EAM (force field) run on TiTaCo₃Al₃ [P-4m2, tetragonal] finished: cell volume (Z = 1) = 116.5 Å³